Task: estimate the HSE06+D3 result for Ga₂SeS [Cm].
Answer: minimum distance from S to its nearest neighbors 2.353 Å and largest S–ligand distance in the first coordination shell 2.371 Å